At the rVV10 level, TiTeSe4 in C2/m shows a unit cell volume (12 atoms) of 309.7 Å³. At the DFT-PBEsol level, Zn4SeSTe2 in P-42m shows a unit cell volume of 193.9 Å³ and a number of formula units Z of 1. According to DFT-PBEsol, Zn7Al in I4/mmm has a unit cell volume of 231.1 Å³ and a number of atoms in the cell of 16. According to SOGGA, Ti2Pd3 in C2/m has a unit cell volume (10 atoms) of 147.5 Å³. At the r2SCAN+rVV10 level, GeTeSe in P-4 shows a unit cell volume (Z = 4) of 363.8 Å³. According to DFT (r2SCAN), ThIrPd in I4/mmm has a unit cell volume (Z = 4) of 247.4 Å³. According to DFT (r2SCAN), Li3LuO3 in R-3c has a unit cell volume (hexagonal axes) of 487.2 Å³ and a number of atoms in the cell of 42. At the PET-MAD-S 1.6 (machine-learned potential) level, NaAlSi in P-6m2 shows a unit cell volume of 69.96 Å³, a number of atoms in the cell of 3 and a volume per atom of 23.32 Å³.